[r2SCAN+D4] paratellurite (TeO2): volume of the conventional unit cell = 176.6 Å³, number of formula units Z = 4, volume per atom = 14.72 Å³
[PBEsol] BaMgO2 (Pnma): volume of the conventional unit cell (16 atoms) = 247.0 Å³
[r2SCAN-L] MoAs2 (Cmc21, #36): volume of the conventional unit cell = 208.3 Å³, number of formula units Z = 4
[mBEEF] CaIn2Te4 (I4/m, #87): volume of the conventional unit cell (Z = 2) = 556.7 Å³
[PBE] La2PdCuSi4 (Amm2, #38): volume of the conventional unit cell = 315.1 Å³, number of atoms in the cell = 16
[PBE] CuAgNiGa (F-43m, #216): volume of the conventional unit cell = 220.1 Å³, number of formula units Z = 4, volume per atom = 13.76 Å³
[PBEsol] Ba2CdF6 (I4/mmm, #139): volume of the conventional unit cell (Z = 2) = 294.2 Å³
[PET-OMAD-S+D3(BJ) (machine-learned potential)] HfZrSn2S8 (P3m1, #156): volume of the conventional unit cell = 250.8 Å³, number of formula units Z = 1